{"compound": "TaNbO5", "space_group": "Pm", "method": "PET-OMat-S (machine-learned potential)", "volume of the unit cell [Å³]": 100.0, "number of atoms in the cell": 7}